Simulation summary

WRu<sub>2</sub>Cu (Pmmm) was studied in r2SCAN+D3(BJ)-ATM, where its unit cell volume equals 54.57 Å³ and its number of atoms in the cell equals 4.

Within r2SCAN+rVV10, beta-PbO (Pbcm) is found to have a volume of the conventional unit cell (Z = 4) of 153.8 Å³.

Mg<sub>2</sub>HgSe<sub>3</sub> (Cmc2<sub>1</sub>) was studied in r2SCAN+rVV10, where its cell volume V (Z = 4) equals 647.3 Å³ and its volume per atom equals 26.97 Å³.

Within DFT (LDA), ZnO is found to have a conventional cell volume of 46.07 Å³ and a number of atoms in the cell of 4.